DFT results

Tl₂SeS [Fmmm], (001) surface; r²SCAN; surface energy σ: 0.16 J/m²